orthorhombic CrTa7 in Cmmm was studied in SevenNet-0 (machine-learned potential), where its lowest optical phonon frequency at Γ (imaginary shown as negative) equals 49.77 cm⁻¹.
rhombohedral Tl2BaC2O6 in R-3m was studied in r2SCAN, where its splitting of the top two valence bands equals 0.01 eV.
Within r2SCAN + spin-orbit coupling, free holes in tetragonal AlCu2BSe4 in I-4 is found to have a maximum PF/τ at room temperature of 15 ×10¹⁰ W/(m K² s), a maximum PF/τ at 600 K of 39 ×10¹⁰ W/(m K² s) and a maximum PF/τ at 900 K of 54 ×10¹⁰ W/(m K² s).
Within r2SCAN, LaIrIn4Ga in P4/mmm is found to have a calculated E_gap with SO coupling of 0.00 eV.
Pmc21 AlInN2(010) [wurtzite (10-10)] on Fm-3m Cs2GeF6(111) was studied in r2SCAN+rVV10 with HSE06 band edges, where its valence band discontinuity ΔEv (positive if higher in AlInN2) equals 5.26 eV and its conduction band discontinuity ΔEc (positive if higher in AlInN2) equals -1.02 eV.
monoclinic SrLiSbS3 in P2_1/c was studied in r2SCAN, where its heat of formation equals -1.36 eV/atom.
Within r2SCAN+U, rhombohedral VCrO3 in R3c (remark: without LO-TO splitting) is found to have a highest optical phonon frequency at Γ of 670 cm⁻¹.
A (010) film of Ag3O4 (about 9 Å thick, with N for the outermost O) was studied in r2SCAN, where its electron work function equals 5.55 eV.
Zn on Ga's site next to Zr on Ga's site in β-Ga2O3 in C2/m was studied in HSE06, where its trap level Et − Ev (+1/0) equals 0.60 eV and its trap depth Ec − Et (+1/0) equals 3.58 eV.
Within r2SCAN, MgHfZr2 in R-3m is found to have an absorptive part of the interband relative permittivity at 0.5 eV of 95, an absorptive part of the interband relative permittivity at 0.75 eV of 42, an absorptive part of the interband relative permittivity at 1 eV of 29, an absorptive part of the interband relative permittivity at 1.25 eV of 24, an absorptive part of the interband relative permittivity at 1.5 eV of 23 and an absorptive part of the interband relative permittivity at 2 eV of 25.
Within r2SCAN+rVV10, Sb2Te3(0001) grown on BaMg2As2(0001) is found to have a work of separation of 0.53 J m⁻², a minimum interfacial distance of 2.92 angstrom and an interface dipole of 0.58 eV.
Within r2SCAN, tetragonal VHf4N4 in I4/m is found to have an EFG tensor eigenvalue Vzz for Hf of -6.44 ×10²¹ V/m², an EFG asymmetry (Hf) of 0.21, an absolute value of eQV_zz/h at the hafnium nucleus of 525 MHz, a highest-frequency Hf NQR line of 112 MHz, an EFG tensor eigenvalue Vzz for V of -3.11 ×10²¹ V/m² and an EFG asymmetry (V) of 0.00.